Computed values

PBEsol run on Ta2Co (I4/mcm) finished: unit cell volume = 180.6 Å³, number of atoms in the cell = 12